Simulation summary

r2SCAN meta-GGA gives Ga4In5Cd (P4/mmm, tetragonal) an average volume of cadmium atoms by Bader partitioning of 23.2 Å3, an average volume of indium atoms by Bader partitioning of 23.6 Å3 and an average volume of gallium atoms by Bader partitioning of 21.0 Å3.
r2SCAN meta-GGA gives chalcopyrite CuBS2 (remark: signs depend on the cell's orientation) an ionic contribution to the Pockels coefficient r41 of -0.27 pm/V and an ionic contribution to the Pockels coefficient r63 of 0.13 pm/V.